DFT results

Crystal & Space group & Functional & Remark & Result \\
\hline
orthorhombic TiGeO$_4$ & Cmmm, #65 & r²SCAN & - & unit cell volume 118.9 Å³; number of formula units Z 2 \\
orthorhombic ZnMg$_2$TeS$_2$ & Cmc2$_1$, #36 & HSE & - & unit cell volume 594.7 Å³; number of atoms in the cell 24 \\
tetragonal Ga$_2$BeS$_4$ & I$\bar{4}$2m, #121 & r²SCAN & - & unit cell volume (14 atoms) 270.1 Å³ \\
orthorhombic Ta$_3$S$_2$ & Aem2, #39 & r2SCAN-L & - & unit cell volume (40 atoms) 738.8 Å³ \\
tetragonal YSiTe & P4/nmm, #129 & r2SCAN+D4 & - & unit cell volume (6 atoms) 146.9 Å³ \\
rocksalt sodium bromide & Fm$\bar{3}$m, #225 & r²SCAN & - & unit cell volume (8 atoms) 210.9 Å³ \\
cubic RuMg$_2$H$_6$ & Fm$\bar{3}$m, #225 & r²SCAN & - & unit cell volume 288.4 Å³; number of atoms in the cell 36; volume per atom 8.010 Å³ \\
hexagonal In$_3$Cu$_2$Y$_3$ & P$\bar{6}$2m, #189 & r2SCAN+rVV10 & - & unit cell volume (8 atoms) 180.4 Å³ \\
Zr4MoN5 & R-3m & GGA-PBE & - & unit cell volume (hexagonal axes, 30 atoms) 351.5 Å³; volume per atom 11.72 Å³ \\
monoclinic BiYIr$_4$O$_{12}$ & C2/m, #12 & GGA-PBEsol & doubtful & unit cell volume 446.1 Å³; number of atoms in the cell 36 \\
monoclinic BiHgBa$_2$P & P2$_1$/m, #11 & r2SCAN+rVV10 & - & unit cell volume (10 atoms) 361.3 Å³ \\
Sn3Ge3Si6N16 & P1 & PET-OMat-S+D3(BJ) (machine-learned potential) & - & unit cell volume 345.8 Å³; number of formula units Z 1 \\
Co5Ga3GeSi & Cmcm & GGA-PBE & - & unit cell volume 509.6 Å³; number of atoms in the cell 40; volume per atom 12.74 Å³ \\
orthorhombic Al$_{12}$Co$_{10}$SrLi$_7$ & Amm2, #38 & r²SCAN & - & unit cell volume (Z = 2) 897.6 Å³; volume per atom 14.96 Å³ \\
cubic KRbCl$_2$ & Fm$\bar{3}$m, #225 & r2SCAN+rVV10 & - & unit cell volume 444.8 Å³; number of formula units Z 4; volume per atom 27.80 Å³ \\
Sr & Fm-3m & revPBE+D3(BJ) & - & unit cell volume (4 atoms) 212.4 Å³ \\
orthorhombic ordered YGa$_{0.5}$Al$_{0.5}$N$_2$ & Pmm2, #25 & LDA & - & unit cell volume (8 atoms) 105.4 Å³ \\
HgCr2Se4 & Fd-3m & optB88-vdW & - & unit cell volume (56 atoms) 1289 Å³ \\
rhombohedral YbRbO$_2$ & R$\bar{3}$m, #166 & GGA-PBEsol & - & unit cell volume (hexagonal axes, Z = 3) 191.3 Å³ \\
orthorhombic ZrTeI & Pmn2$_1$, #31 & r2SCAN+rVV10 & - & unit cell volume 767.8 Å³; number of atoms in the cell 24; volume per atom 31.99 Å³ \\
orthorhombic GaPt$_6$Pd$_2$ & Imm2, #44 & HSE & - & unit cell volume 267.8 Å³; number of atoms in the cell 18; volume per atom 14.88 Å³ \\
BaSr2Al2SnO9 & P-3m1 & MACE-MPA-0 (machine-learned potential) & - & unit cell volume 187.1 Å³; number of atoms in the cell 15 \\
AgF$_6$Si & P$\bar{1}$, #2 & PBE+D3(BJ) & - & unit cell volume (Z = 1) 100.0 Å³ \\
hexagonal SnCuLa$_3$S$_7$ & P6$_3$, #173 & r²SCAN & - & unit cell volume 582.7 Å³; number of formula units Z 2 \\
Ti2GaN & P63/mmc & RPBE & - & unit cell volume 107.2 Å³; number of atoms in the cell 8; volume per atom 13.40 Å³ \\
BaCuAs & P-6m2 & r²SCAN & - & unit cell volume 75.03 Å³; number of formula units Z 1 \\
triclinic C$_{13}$H$_{19}$NO$_2$ & P$\bar{1}$, #2 & r2SCAN+rVV10 & - & unit cell volume (Z = 2) 556.5 Å³ \\
YRu2 & P63/mmc & r²SCAN & - & unit cell volume 211.4 Å³; number of formula units Z 4 \\
rhombohedral aluminum monotelluride & R3m, #160 & r2SCAN+rVV10 & - & unit cell volume (hexagonal axes) 376.3 Å³; number of formula units Z 6 \\
orthorhombic Si$_5$C & Imm2, #44 & MEAM (force field) & - & unit cell volume (Z = 2) 201.3 Å³ \\
MgZrSe3 & Imma & r²SCAN & - & unit cell volume 2065 Å³; number of formula units Z 16; volume per atom 25.81 Å³ \\
tetragonal BiPt$_5$Pd$_4$ & I4/mmm, #139 & r2SCAN+rVV10 & - & unit cell volume 630.4 Å³; number of formula units Z 4 \\